Calculated properties

[r2SCAN+U] FeKF3 (Cmmm, no. 65): bulk modulus = 78 GPa